Simulation summary

Within r2SCAN, YPS (Y2Si2O7) (P21/m) is found to have a cell volume V of 282.7 Å³, a number of formula units Z of 2 and a volume per atom of 12.85 Å³.

NaLaReTcO6 (R3) was studied in r2SCAN, where its cell volume V (hexagonal axes) equals 359.7 Å³ and its number of atoms in the cell equals 30.

Within PBEsol+D3(BJ), CdPbPAs (I212121) is found to have a cell volume V of 440.4 Å³, a number of formula units Z of 4 and a volume per atom of 27.52 Å³.

Within rVV10, WSSe (P-6m2) is found to have a cell volume V (Z = 2) of 119.6 Å³.

Ba2CaRuO6 (I4/m) was studied in r2SCAN (remark: not the ground state; doubtful), where its cell volume V equals 290.4 Å³, its number of formula units Z equals 2 and its volume per atom equals 14.52 Å³.

Within SCAN, ZrPb3 (I4/mmm) is found to have a cell volume V of 210.9 Å³, a number of formula units Z of 2 and a volume per atom of 26.37 Å³.

Within r2SCAN, Y2Pt (Pnma) is found to have a cell volume V (Z = 4) of 302.2 Å³ and a volume per atom of 25.18 Å³.

Ag2Li2TiS4 (C2) was studied in PBEsol, where its cell volume V (18 atoms) equals 367.8 Å³.

Within r²SCAN+rVV10, Ta3NiSe (P4/nmm) is found to have a cell volume V of 172.1 Å³ and a number of atoms in the cell of 10.

Within PET-OMat-S (machine-learned potential), Bi2MnAlO6 (R3) is found to have a cell volume V (hexagonal axes, 30 atoms) of 363.4 Å³ and a volume per atom of 12.11 Å³.

Ra5ThAu2Hg2 (P4/mmm) was studied in PBEsol, where its cell volume V (Z = 1) equals 375.7 Å³ and its volume per atom equals 37.57 Å³.

CsPtF6 (R-3m) was studied in PBEsol, where its cell volume V (hexagonal axes) equals 435.3 Å³, its number of atoms in the cell equals 24 and its volume per atom equals 18.14 Å³.